Computed values

IrRuRh4Ni2Al8 (space group Imm2) / SOGGA / unit cell volume (32 atoms): 409.7 Å³
TiAl (titanium aluminide) (space group R-3m) / LDA / unit cell volume (hexagonal axes): 94.45 Å³ / number of formula units Z: 3
Sc2Rh3Ga9 (space group C2/c) / r2SCAN / cell volume: 880.9 Å³ / number of formula units Z: 4
In5AsSb4 (space group R3m) / SG4 / conventional cell volume (hexagonal axes): 997.1 Å³ / number of formula units Z: 3 / volume per atom: 33.24 Å³
cotunnite-type thorium dioxide / PET-OMat-S (machine-learned potential) / unit cell volume (Z = 4): 167.1 Å³
Ba2AlNbO6 (barium aluminum niobate) (space group Fm-3m) / rSCAN / conventional cell volume (40 atoms): 509.9 Å³ / volume per atom: 12.75 Å³
Cu3AgHf2P4 (space group Cm) / PBEsol / unit cell volume: 311.3 Å³ / number of atoms in the cell: 20
Ca15Eu(O2)16 (space group I4/mmm) / PBE0 / unit cell volume: 1180 Å³ / number of formula units Z: 2 / volume per atom: 12.29 Å³
SnSi8C (space group Cm) / r2SCAN / cell volume V: 381.6 Å³ / number of atoms in the cell: 20
Hf2Zr3TiIn2 (space group Fmmm) / r2SCAN / volume of the unit cell: 681.9 Å³ / number of atoms in the cell: 32
In13N3 (space group P3m1) / r2SCAN+rVV10 / unit cell volume (Z = 1): 355.2 Å³
TeI2Br (space group C2/m) / optB86b-vdW / unit cell volume: 673.3 Å³ / number of formula units Z: 4 / volume per atom: 42.08 Å³